crystal	symmetry	method	result
C6H5AsN2S2	P-1	r2SCAN+rVV10	hole eff. mass (19° from [1−1−1]) 1.7 m₀; hole eff. mass (24° from [111]) 1.7 m₀; hole eff. mass (9° from [01−1]) 7.6 m₀
KZn4Sb3O12	R3	r2SCAN	m* of holes parallel to the (001) plane 6.9 m₀; c-axis hole mass m_h,c 15 m₀
Sr7H12At2	P-6	r2SCAN	m* of holes parallel to the (001) plane 5.8 m₀; c-axis hole mass m_h,c 0.90 m₀
Cs2AgBr2F2	Cmce	r2SCAN+rVV10	hole effective mass along [010] 5.2 m₀; c-axis hole mass m_h,c 5.2 m₀; hole effective mass along [100] 35 m₀